Formula & Space group & System & Method & Result \\
\hline
IrCu3Al6(11-20) & P3m1, no. 156 & 8.3 Å thick film & r²SCAN+SOC & density of states within about 0.2 eV of the Fermi level 0.257 states/eV per atom \\
NaBa4CuO4(CO3)2 & I-42m, no. 121 & p-type conduction & HSE06 with spin–orbit coupling & Seebeck coefficient at 300 K (doping 1e+18 per cm³) 629 μV/K; Seebeck coefficient at 300 K (doping 1e+19 per cm³) 431 μV/K; Seebeck coefficient at 300 K (doping 1e+20 per cm³) 234 μV/K; Seebeck coefficient at 300 K (doping 1e+21 per cm³) 45 μV/K \\
TiPdGe & P-62m & neutral Ge vacancy, site 1a at 0 0 0, Ge-rich & r2SCAN meta-GGA & unrelaxed formation energy 2.09 eV; change of net moment 0.0 μB \\
Sc5ZrN6 & C2/m, no. 12 & - & r2SCAN meta-GGA & resistivity times mean free path along worst axis 23.0 ×10⁻¹⁶ Ω m² \\
K3Ca2NpSe6 & C2/m, no. 12 & - & r²SCAN+rVV10 & field gradient Vzz (Ca) 0.61 ×10²¹ V/m²; field gradient's asymmetry (Ca) 0.17; quadrupole coupling size (Ca) 0.600 MHz; highest NQR line (Ca) 0.128 MHz \\
Ag2GeTeS2(100) & Imm2, no. 44 & - & r²SCAN+rVV10 & surface energy 0.41 J/m2 \\
NiCu3 & R-3m & - & r2SCAN meta-GGA & interband ε2 (3 eV) 8.4; interband ε2 (5 eV) 5.9 \\
Zr2VMn3 & R-3m & - & r2SCAN meta-GGA & energy of formation -0.17 eV/atom \\